Calculated properties

Formula  Symmetry  Functional  Vibrational contribution to the free energy at 50 K [meV atom⁻¹]  Vibrational contribution to the free energy at 100 K [meV atom⁻¹]  Vibrational contribution to the free energy at 200 K [meV atom⁻¹]  Vibrational contribution to the free energy at 298 K [meV atom⁻¹]  Vibrational contribution to the free energy at 600 K [meV atom⁻¹]  Vibrational contribution to the free energy at 1000 K [meV atom⁻¹]
Ba4OF6  #137  r2SCAN meta-GGA  33  29  11  -18  -150  -383